Computed values

As<sub>2</sub>Se<sub>3</sub> (C2/m, monoclinic) by HSE06+D3 → shortest Se–neighbor distance in the first coordination shell 2.402 Å, longest Se bond length in the first coordination shell 2.861 Å